Q: What does DFT (PBEsol) give for NaTiV2O6 (space group Cm)?
A: The volume of the unit cell is 238.4 Å³ and the number of formula units Z is 2.

Q: What does PBE+D3(BJ) give for Ga2AlB3N6 (space group P3m1, no. 156)?
A: The volume of the unit cell is 143.2 Å³ and the number of formula units Z is 1.

Q: What does r²SCAN+rVV10 give for antiperovskite Ca3BiN?
A: The unit cell volume (Z = 1) is 115.2 Å³.

Task: estimate the DFT (PBEsol) result for B2 AlCo (space group Pm-3m).
Answer: volume of the conventional unit cell 22.49 Å³, number of atoms in the cell 2 and volume per atom 11.24 Å³

Q: What does MACE-MPA-0 (machine-learned potential) give for MgCd5S3Se3 (space group Pm, no. 6)?
A: The unit cell volume (Z = 1) is 332.5 Å³ and the volume per atom is 27.71 Å³.

Q: What does r²SCAN+rVV10 give for K5Tl3O (space group Immm, no. 71)?
A: The unit cell volume (Z = 4) is 1182 Å³ and the volume per atom is 32.83 Å³.

Q: What does r2SCAN meta-GGA give for Rb2CuAuBr6 (space group I4/mmm, no. 139)?
A: The volume of the unit cell is 630.4 Å³ and the number of atoms in the cell is 20.

Task: estimate the r2SCAN meta-GGA result for Ca2Rh3Ge (space group R-3m, no. 166).
Answer: conventional cell volume (hexagonal axes) 316.4 Å³ and number of formula units Z 3

Task: estimate the r2SCAN meta-GGA result for MgAu2Ga (space group P6_3/mmc, no. 194).
Answer: unit cell volume 144.7 Å³ and number of formula units Z 2

Task: estimate the r2SCAN meta-GGA result for Ta4AlGe (space group I422).
Answer: cell volume V (Z = 2) 202.1 Å³ and volume per atom 16.84 Å³

Q: What does PET-OMat-S (machine-learned potential) give for BeCdGe2As4 (space group I-4, no. 82)?
A: The volume of the unit cell is 371.7 Å³ and the number of formula units Z is 2.

Q: What does DFT-LDA give for HfZrCl8 (space group P2, no. 3)?
A: The unit cell volume is 242.9 Å³ and the number of atoms in the cell is 10.